Within r2SCAN+rVV10, W3SbSe5 in Cm is found to have a conventional cell volume of 1129 Å³ and a number of formula units Z of 6.
LiLuO2 in I41/amd was studied in SevenNet-0+D3(BJ) (machine-learned potential), where its unit cell volume (16 atoms) equals 182.7 Å³.
Y$_2$Sc$_2$BiSe$_3$ in Cmmm was studied in PBEsol, where its cell volume (16 atoms) equals 370.4 Å³ and its volume per atom equals 23.15 Å³.
Within r²SCAN, La$_2$ScP$_3$ in P$\bar{3}$m1 is found to have a unit cell volume of 148.3 Å³ and a number of atoms in the cell of 6.
face-centered cubic aluminum was studied in EAM (force field), where its cell volume equals 66.44 Å³ and its number of atoms in the cell equals 4.
Mg2Hg2ZnTe5 in R3m was studied in PBEsol, where its unit cell volume (hexagonal axes, 30 atoms) equals 778.5 Å³.
Nb$_2$Co$_4$Al$_3$ in P$\bar{3}$m1 was studied in PBEsol, where its cell volume V (9 atoms) equals 117.0 Å³.
Within MACE-MPA-0 (machine-learned potential), CsLuTi$_2$O$_6$ in P4/mmm is found to have a unit cell volume (Z = 1) of 122.9 Å³.
Within LDA, Mg$_2$Cu in Fm$\bar{3}$m is found to have a unit cell volume of 230.4 Å³ and a number of atoms in the cell of 12.
BaMgO$_2$ in P3$_1$21 was studied in PBEsol, where its unit cell volume (Z = 3) equals 200.5 Å³.
Within r2SCAN+U, Mg2Mo3O8 in P63mc is found to have a volume of the conventional unit cell (26 atoms) of 285.2 Å³ and a volume per atom of 10.97 Å³.
ferroelectric lithium niobate was studied in r²SCAN, where its unit cell volume (hexagonal axes, 30 atoms) equals 317.4 Å³.